First-principles data

| Crystal | Symmetry | System | Method | Remark | Surface energy per unit area [J/m2] |
|---|---|---|---|---|---|
| Cs2Pb2Te3 | I213 | (413) surface | r²SCAN+rVV10 | may be polar | 0.24 |
| Ba₂Zn₃F₁₀ | C2/m | (1 0 0) surface | r²SCAN+rVV10 | - | 0.76 |
| Ba₂O(SO₄) | I4/mcm | (1 0 0) surface | DFT (r2SCAN) | perhaps lowered by a distortion | 0.27 |
| PtGa | P6/mmm | (0001) surface, another termination | DFT (r2SCAN) | - | 1.12 |